Calculated properties

formula & space group & method & remark & result \\
\hline
CsGaC7Sb2 & No. 12 & r2SCAN+rVV10 & - & magnetic moment 0.00 μB/formula unit \\
NbFeOsAl & F-43m & r2SCAN meta-GGA & - & total spin moment 0.00 μB/formula unit \\
Cs2UI6 & Fm-3m & DFT (PBEsol) & other calculations of this phase find no net moment & total spin moment per formula unit 2.00 μB \\
MnO$_{8}$Zr$_{3}$ & Fmm2 & r2SCAN meta-GGA & - & total spin moment 0.00 μB/formula unit \\
B$_{4}$Ca$_{2}$CoRu$_{3}$ & P$\bar{4}$m2 & r2SCAN meta-GGA & - & total spin moment per formula unit 0.00 μB \\
FeNi$_{3}$Pd$_{3}$V & P$\bar{4}$m2 & DFT (PBEsol) & another spin order may be lower & net magnetisation per formula unit 5.22 Bohr magnetons \\
La$_{2}$Th$_{2}$Yb & R$\bar{3}$m & r2SCAN meta-GGA & the magnetic order is undecided & total magnetic moment 0.43 μB/formula unit \\
B1 iron monoxide & - & AM05 & in its own antiferromagnetic order & net magnetisation per formula unit 0.00 Bohr magnetons \\
CaCl$_{6}$CsMn & C2 & PBEsol+SOC & - & net moment 4.00 μB/formula unit \\
CaRhSn & Pnma & r2SCAN meta-GGA & - & total magnetic moment per formula unit 0.00 μB \\
PReZr & P$\bar{6}$2m & r2SCAN meta-GGA & - & magnetic moment 0.00 μB/formula unit \\
Nb2VRe & Fm-3m & r2SCAN meta-GGA & - & total spin moment 0.49 μB per formula unit \\
As$_{2}$Ga$_{4}$O$_{11}$ & P1 & r2SCAN+D4 & - & magnetic moment 0.00 μB per formula unit \\
Cl$_{2}$HgPbSe & Cmcm & r2SCAN meta-GGA & - & total magnetic moment 0.00 μB/formula unit \\
Cl$_{4}$GdLi & I4$_{1}$/a & r2SCAN+rVV10 & the magnetic order is undecided & net moment per formula unit 7.00 μB \\
CoFe$_{2}$ & Cmcm & r2SCAN meta-GGA & - & magnetic moment 7.4 μB/formula unit \\
LiRhF4 & P2/c & r2SCAN meta-GGA & - & magnetic moment 0.00 μB/formula unit \\
HfLaN$_{2}$ & R$\bar{3}$m & r2SCAN+rVV10 & - & magnetic moment per formula unit 0.00 μB \\
CoPd2Ni3 & Amm2 & DFT-LDA & another spin order may be lower & net magnetic moment 4.40 μB per formula unit \\
CaO$_{6}$Ru$_{2}$ & P$\bar{3}$1m & r2SCAN meta-GGA & - & net moment per formula unit 0.00 μB \\
CrF$_{24}$V$_{5}$ & P2 & r2SCAN+rVV10 & the magnetic order is undecided & magnetic moment 0.00 μB per formula unit \\
BaGeRu$_{2}$Sc$_{2}$Ti & P4/nmm & r2SCAN meta-GGA & - & magnetic moment 0.00 μB/formula unit \\
Co2O(PO4) & I41/amd & r2SCAN+U & - & total magnetic moment 0.00 μB/formula unit \\
Al$_{16}$He & Im$\bar{3}$m & r2SCAN meta-GGA & - & total magnetic moment per formula unit 0.00 μB \\
Li$_{6}$SiTi & Pmn2$_{1}$ & r2SCAN meta-GGA & the magnetic order is undecided & total spin moment 0.00 μB per formula unit \\
Pt$_{5}$Rh$_{3}$ & Cmmm & r2SCAN meta-GGA & - & net magnetic moment 3.63 μB per formula unit \\
chromium antimony trisulfide & P3m1 & DFT-LDA & another spin order may be lower & net moment 2.9 μB/formula unit \\
PuRhGa & P-62m & mBEEF & not the ground state & net magnetic moment 5.27 μB per formula unit \\
YMg2Pt & Fm-3m & r2SCAN meta-GGA & - & net magnetic moment 0.00 μB per formula unit \\
CsSbZn & P2$_{1}$/c & r2SCAN meta-GGA & - & total spin moment 0.00 μB/formula unit \\
Hf$_{3}$Rh$_{2}$Ru & P$\bar{3}$m1 & r2SCAN meta-GGA & - & net moment 0.00 μB/formula unit \\
O$_{4}$TaV & I4$_{1}$md & r2SCAN meta-GGA & - & total magnetic moment per formula unit 2.00 μB \\